Calculated properties

* Ag$_{6}$O$_{20}$Te$_{4}$W$_{3}$ (C2/c): r2SCAN electrons per atom (filled shells, Ag 4d) 9.9, band centre from the valence band top (filled shells, Ag 4d) -1.56 eV, electrons per atom (filled shells, W 5d) 3.1, band centre from the valence band top (filled shells, W 5d) -4.92 eV, electrons per atom (filled shells, Te 5s) 1.4, band centre from the valence band top (filled shells, Te 5s) -8.65 eV
* AcRb$_{4}$Te$_{8}$U$_{3}$ (R-3m): r2SCAN+rVV10 electrons per atom (filled shells, Rb 4p) 6.0, band centre from the valence band top (filled shells, Rb 4p) -12.21 eV, electrons per atom (filled shells, Ac 6d) 1.9, electrons per atom (filled shells, Ac 5f) 0.4, band centre from the valence band top (filled shells, Ac 5f) -3.27 eV, electrons per atom (filled shells, U 6d) 1.9
* Ga$_{2}$La$_{6}$NO (Fm-3m): r2SCAN+rVV10 electrons per atom (filled shells, Ga 4p) 2.2, band centre from the Fermi level (filled shells, Ga 4p) -1.20 eV, electrons per atom (filled shells, O 2p) 4.7, band centre from the Fermi level (filled shells, O 2p) -5.42 eV, electrons per atom (filled shells, N 2p) 3.8, band centre from the Fermi level (filled shells, N 2p) -3.24 eV
* Rb3Mn2Cl2F5 (I4/mmm): r2SCAN+U electrons per atom (filled shells, Rb 4p) 6.0, band centre from the valence band top (filled shells, Rb 4p) -8.95 eV, electrons per atom (filled shells, Mn 3d) 5.1, band centre from the valence band top (filled shells, Mn 3d) -1.80 eV, electrons per atom (filled shells, Cl 3p) 5.7, band centre from the valence band top (filled shells, Cl 3p) -1.76 eV
* Rh5Ga6 (Immm): r2SCAN electrons per atom (filled shells, Rh 4d) 8.4, band centre from the Fermi level (filled shells, Rh 4d) -3.04 eV, electrons per atom (filled shells, Ga 4s) 1.0, band centre from the Fermi level (filled shells, Ga 4s) -7.83 eV, electrons per atom (filled shells, Ga 4p) 2.0, band centre from the Fermi level (filled shells, Ga 4p) -4.47 eV
* C20H10ClN5OS (P-1): r2SCAN+rVV10 electrons per atom (filled shells, N 2p) 3.4, band centre from the valence band top (filled shells, N 2p) -4.44 eV, electrons per atom (filled shells, S 3p) 3.7, band centre from the valence band top (filled shells, S 3p) -3.43 eV, electrons per atom (filled shells, Cl 3p) 5.1, band centre from the valence band top (filled shells, Cl 3p) -3.34 eV
* MgCuAl4 (Cmcm): r2SCAN electrons per atom (filled shells, Cu 3d) 9.7, band centre from the Fermi level (filled shells, Cu 3d) -4.61 eV, electrons per atom (filled shells, Al 3p) 2.4, band centre from the Fermi level (filled shells, Al 3p) -3.97 eV
* AsAuGeSn (R3m): r2SCAN+rVV10 electrons per atom (filled shells, Au 5d) 9.6, band centre from the Fermi level (filled shells, Au 5d) -5.16 eV, electrons per atom (filled shells, Sn 5s) 1.7, band centre from the Fermi level (filled shells, Sn 5s) -7.27 eV, electrons per atom (filled shells, Sn 5p) 2.4, band centre from the Fermi level (filled shells, Sn 5p) -3.60 eV